WMgO₄ in Pbcn, #60 was studied in r2SCAN meta-GGA, where its electron DOS effective mass equals 10 m_0, its effective DOS Nc (T = 300 K) equals 8e+20 cm^-3, its energy difference between the first and second conduction bands equals 0.00 eV, its effective mass of a hole (m*h) equals 2.7 m_0, its mh* (DOS) equals 4.5 m_0 and its effective density of states in the valence band at 300 K equals 2.4e+20 cm^-3.
Pb₃Na₂Te₄ in C2/m, #12 was studied in r2SCAN+rVV10, where its electron DOS effective mass equals 1.3 m_0, its effective DOS Nc (T = 300 K) equals 3.6e+19 cm^-3, its energy difference between the first and second conduction bands equals 0.58 eV, its effective mass of a hole (m*h) equals 0.48 m_0, its mh* (DOS) equals 1.2 m_0 and its effective density of states in the valence band at 300 K equals 3.3e+19 cm^-3.
Within r2SCAN+rVV10, C₅H₆N₂S in C2/c, #15 is found to have an electron DOS effective mass of 12 m_0, an effective DOS Nc (T = 300 K) of 1e+21 cm^-3, an energy difference between the first and second conduction bands of 0.00 eV, an effective mass of a hole (m*h) of 8.1 m_0, a mh* (DOS) of 11 m_0 and an effective density of states in the valence band at 300 K of 9.3e+20 cm^-3.
Within r2SCAN+U, V₂ZrMnO₆ in P1, #1 is found to have an electron DOS effective mass of 4.0 m_0, an effective DOS Nc (T = 300 K) of 2e+20 cm^-3, an E(next same-spin CB) − E(lowest CB) of 0.25 eV, an energy distance to the bottom of the conduction band of opposite spin of 0.98 eV, an effective mass of a hole (m*h) of 6.1 m_0 and a mh* (DOS) of 5.3 m_0.
Within r2SCAN+rVV10, KRb₃Cs₂H₆ in C2/m, #12 is found to have an electron DOS effective mass of 1.1 m_0, an effective DOS Nc (T = 300 K) of 2.8e+19 cm^-3, an energy difference between the first and second conduction bands of 0.33 eV, an effective mass of a hole (m*h) of 1.1 m_0, a mh* (DOS) of 2.0 m_0 and an effective density of states in the valence band at 300 K of 7.2e+19 cm^-3.
Within r2SCAN+rVV10, BiCaCs in P4/nmm, #129 is found to have an electron DOS effective mass of 0.19 m_0, an effective DOS Nc (T = 300 K) of 2.1e+18 cm^-3, an energy difference between the first and second conduction bands of 0.35 eV, an effective mass of a hole (m*h) of 3.0 m_0, a mh* (DOS) of 7.8 m_0 and an effective density of states in the valence band at 300 K of 5.4e+20 cm^-3.
Ni₂SrK₃F₉ in P-3m1, #164 was studied in r2SCAN+U, where its electron DOS effective mass equals 20 m_0, its effective DOS Nc (T = 300 K) equals 2.2e+21 cm^-3, its E(next same-spin CB) − E(lowest CB) equals 0.06 eV, its mh* (DOS) equals 45 m_0, its effective density of states in the valence band at 300 K equals 7.5e+21 cm^-3 and its valence-band separation Ev1 − Ev2 within the VBM spin channel equals 0.00 eV.
La4Cu6MgS10 in P-1 was studied in r2SCAN meta-GGA, where its electron DOS effective mass equals 2.3 m_0, its effective DOS Nc (T = 300 K) equals 9e+19 cm^-3, its energy difference between the first and second conduction bands equals 0.13 eV, its effective mass of a hole (m*h) equals 1.5 m_0, its mh* (DOS) equals 1.5 m_0 and its effective density of states in the valence band at 300 K equals 4.4e+19 cm^-3.